| crystal | symmetry | system | functional | result |
|---|---|---|---|---|
| Ga3Mg2Pd2 | C2/m | - | r2SCAN | elastic constant (C11) 136 GPa; elastic constant (C12) 59.2 GPa; elastic constant (C13) 57.4 GPa; elastic constant (C22) 175 GPa; elastic constant (C23) 80.1 GPa; elastic constant (C33) 150 GPa |
| CuCo3Pd2Se8 | R3m | - | r2SCAN | unscreened plasma energy of free electrons 2.60 eV; least unscreened plasma energy over polarisations 2.47 eV; lowest plasmon 20.22 eV; sunlight absorbed by an opaque piece 50 %; daylight through a 10 nm film 27 %; width of hyperbolic range 0.00 eV |
| La2LuSbO7 | Imma | - | r2SCAN | electron mass (along c) 0.48 m_e; electron mass (along b) 0.52 m_e; electron mass (along a) 0.58 m_e |
| Al5O12Y3 | Ia-3d | diffusion of interstitial vanadium, garnet, 2+ charge state, unpaired electrons: 3 | r2SCAN | migration barrier (in all three dimensions) 1.08 eV |